## La2Pd2CuAl5 [#72]
r2SCAN results
cell volume: 789.2 Å³
number of formula units Z: 4

## Ba2SiTe4 [#11]
r2SCAN results
cell volume (Z = 2): 531.0 Å³

## Sc2RhSi3 [#8]
r2SCAN results
cell volume (Z = 2): 192.8 Å³

## BaSr4Ca8 [#12]
MACE-MPA-0 (machine-learned potential) results
cell volume (Z = 2): 1236 Å³
volume per atom: 47.54 Å³

## BeGeN2 [#122]
optPBE-vdW results
cell volume (Z = 4): 151.6 Å³

## Nb3V [#63]
r2SCAN results
cell volume (Z = 4): 274.6 Å³

## KNi2Sn5As3 [#160]
r2SCAN results
cell volume (hexagonal axes, 33 atoms): 788.0 Å³

## Y5SiS4 [#87]
PBEsol results
cell volume (20 atoms): 422.9 Å³